Calculated properties

Calculations on GeGa2Te4 (space group I-4m2) with PET-MAD-S 1.6 (machine-learned potential) yield a volume of the unit cell (14 atoms) of 389.4 Å³.

Calculations on CrPTe3 (space group C2/m) with rev-vdW-DF2 yield a volume of the unit cell (Z = 4) of 539.3 Å³.

Calculations on Zr4Ni4LiAg (space group P4/mnc) with SOGGA yield a volume of the unit cell of 320.1 Å³ and a number of formula units Z of 2.

Calculations on YCoZn4 (space group F-43m) with WC yield a volume of the unit cell (Z = 4) of 358.0 Å³.